Compound & Symmetry & System & Method & Remark & Result \\
\hline
MgV$_4$O$_8$ & Imm2, No. 44 & - & the RPA on the spins' coupling (on r²SCAN+U's orbitals) & - & FM stabilisation energy in the random-phase approximation (RPA) -10 meV per magnetic atom \\
SiO$_2$(101) [P4$_1$2$_1$2]/tetragonal SeO$_2$(100) interface & - & - & r²SCAN+rVV10 with HSE06 band edges & - & VBO (SiO$_2$ relative to SeO$_2$) -1.41 eV; CBO (SiO$_2$ relative to SeO$_2$) 1.13 eV \\
ordered Ca$_3$SbAs$_{0.5}$P$_{0.5}$ & P2$_1$/c, No. 14 & erbium dopant on a calcium site, at (0.37, 0.05, 0.25) on a 4e lattice site & r²SCAN+rVV10 with HSE06 band edges & - & number of unpaired non-4f electrons (q = +1) 0.00; number of unpaired non-4f electrons (q = 0) 1 \\
Ni2CuIn2 & P-3m1 & +1.5% biaxial strain in the (0001) plane & MACE-MPA-0 (machine-learned potential) & - & strain energy per atom 3.694 meV/atom; half-trace of the in-plane stress tensor (compression negative) 2.383 GPa \\
TaRu$_3$ & Pm-3m, No. 221 & - & r2SCAN & - & incompressibility 300 GPa \\
NbNi$_2$Si & Fm-3m, No. 225 & - & rSCAN & - & mean atomic volume 13 Å3/atom \\
BaAl2Sn2 & P4/nmm & - & r2SCAN & - & ΔH$_f$ -0.3 eV atom⁻¹ \\
CaMn4In8 & I4/mmm & - & r2SCAN & - & net spin moment 1.1 μB per atom \\
Hf$_6$CoBi$_2$ & P-62m, No. 189 & - & r2SCAN & - & electric field gradient (EFG) V$_{zz}$ at cobalt nuclei 6.56 ×10²¹ V/m²; Co quadrupolar asymmetry parameter η$_Q$ 0.00; Co quadrupolar coupling constant C$_Q$ (absolute value) 66.6 MHz; highest nuclear quadrupole resonance frequency of cobalt 14.3 MHz; electric field gradient (EFG) V$_{zz}$ at bismuth nuclei -4.75 ×10²¹ V/m²; Bi quadrupolar asymmetry parameter η$_Q$ 0.00 \\
LaMnSbO$_6$ & P312, No. 149 & (11-20) face, outermost layer O, subsurface O and O & r²SCAN+U & - & position of filled surface states above the valence band edge 0.71 eV; lowest empty surface level below the bottom of the conduction band 0.51 eV; mean of the two principal surface stresses (tension positive) 0.8 N/m \\
KZnB3O6 & P-1 & - & r2SCAN & - & bandgap pressure coefficient α$_P$ 120 meV/GPa; theoretical dE_g/d ln V -3.89 eV; theoretical slope of the minimum direct gap vs. ln(V/V$_0$) -3.94 eV; inverse volume compressibility 32.4 GPa \\
AlV$_4$Se$_8$ & F-43m, No. 216 & - & r2SCAN & - & K/G 1.65; longitudinal wave velocity 4.77 km s⁻¹; S-wave velocity V$_S$ 2.76 km s⁻¹; mean sound velocity v$_m$ 3.06 km s⁻¹; characteristic Debye temperature Θ 334 K; minimum phonon thermal conductivity 0.77 W/m-K \\
ordered ScTe$_{0.25}$Se$_{0.75}$ & Pmmm, No. 47 & - & r2SCAN & - & ε″ (interband, 3 eV) 2.3; ε″ (interband, 5 eV) 8.4 \\
ordered HgSe$_{0.75}$Te$_{0.25}$ & Amm2, No. 38 & - & PBEsol & - & incompressibility 48 GPa \\
film of orthorhombic RuB$_2$(001) on monoclinic GdTaO$_4$(11-1) & - & - & r²SCAN+rVV10 & this method failed a lab check: work of separation & work of separation 1.24 J/m2 \\
C$_5$H$_6$ClN$_3$ & P2$_1$/c, No. 14 & - & r2SCAN & - & r2SCAN gap without SOC 3.43 eV \\
LiMgLaPd$_2$ & I-4m2, No. 119 & [100] axis strained uniaxially by +1.6% & r2SCAN & - & c 12.60 Å; calculated density 6.189 g/cc; avg. NN distance r$_{NN}$ 2.784 Å; min. La–1NN distance 3.160 Å; longest La bond length in the first coordination shell 3.164 Å; average strain perpendicular to the loading direction -0.515 % \\
Cu5Sn & F-43m & - & r2SCAN & - & d$_{NN}$(Cu–Cu) 2.41 Å; minimum Cu–Sn interatomic distance 2.84 Å \\
SrCa2Al & P4/mmm & - & r2SCAN & - & cohesion energy 2.47 eV atom⁻¹; calculated density 2.19 g/cc \\
yttrium indium oxide & P6$_3$cm, No. 185 & missing oxygen atom, direct coordinates 0.31 0 0.1, Wyckoff symbol 6c & DD-RSH-CAM & further charges may be stable & (2+/+) CTL above the VBM 3.71 eV; (2+/+) CTL below the CBM 1.06 eV; (+/0) CTL above the VBM 3.78 eV; (+/0) CTL below the CBM 0.99 eV \\
amorphous Zn75In25 oxide & - & - & r²SCAN+rVV10 & a learned potential made the glass & mass density (ρ) 5.979 g/cc; tensile modulus 98.736 GPa; average cation coordination number 4.448; mean bond length 2.035 Å; formation energy -1.598 eV atom⁻¹ \\
La5NiTe2 & Pbam & (010) surface, 18.8 Å film & PET-OMat-S (machine-learned potential) & - & E$_{surf}$ 0.6 J/m2 \\
C$_{13}$H$_{14}$BrN$_3$O$_2$ & P-1, No. 2 & - & r²SCAN+rVV10 & - & theoretical band-gap energy 3.4 eV \\
cesium tetrafluoroantimonate(III) & C2, No. 5 & - & SCAN+rVV10 & - & theoretical E$_g$ (direct) 4.752 eV \\